Crystal, Symmetry, Method, Volume of the conventional unit cell [Å³], Number of formula units Z
Na4AlNH4, Cmc21, r²SCAN+rVV10, 1045, 8